Crystal	Space group	Functional	Mean-field Néel temperature T_N from linear-response theory [K]
KFe4AsTe3	Amm2	r²SCAN linear response, mean field	1576
KMnCl3	P4/mbm	r²SCAN linear response, mean field	177